At the PET-OMAD-S+D3(BJ) (machine-learned potential) level, ScLuLa$_2$O$_6$ [P2$_1$/c] shows a unit cell volume (Z = 2) of 273.6 Å³.

At the r2SCAN level, Cu$_2$AgIr [P3m1] shows a unit cell volume of 55.06 Å³, a number of formula units Z of 1 and a volume per atom of 13.77 Å³.

At the PBE level, GaInN$_2$ [Pna2$_1$] shows a cell volume V of 220.1 Å³ and a number of atoms in the cell of 16.

According to r2SCAN+rVV10, TlBr2F [C2/m] has a volume of the conventional unit cell (16 atoms) of 468.8 Å³ and a volume per atom of 29.30 Å³.